Computed values

- (110)-oriented fluorite-type AuGa2 surface, AuGa2 termination above AuGa2: DFT-r2SCAN surface energy γ 0.85 J/m^2
- (012)-oriented Ag2Se surface (P212121, #19): DFT-r2SCAN (remark: perhaps lowered by a distortion) surface energy γ 0.35 J/m^2
- (10-12)-oriented Sc3N2S surface (P63/mmc, #194): r2SCAN+rVV10 surface energy γ 1.80 J/m^2
- (01-11)-oriented MgB12H9 surface (P-3m1, #164): DFT-r2SCAN surface energy γ 0.71 J/m^2
- (20-23)-oriented ScTe surface (P63/mmc, #194): DFT-r2SCAN (remark: perhaps lowered by a distortion) surface energy γ 0.69 J/m^2
- (110)-oriented ScZrRuCo surface (P4mm, #99), thickness t = 9.0 Å: DFT-r2SCAN (remark: doubtful: it includes the strain energy of another functional's geometry) surface energy γ 2.13 J/m^2
- (101)-oriented ordered RbInTe1.5Se0.5 surface (Fmm2, #42): r2SCAN+rVV10 surface energy γ 0.30 J/m^2
- (310)-oriented PrOs4B4 surface (P42/n, #86): DFT-r2SCAN surface energy γ 2.44 J/m^2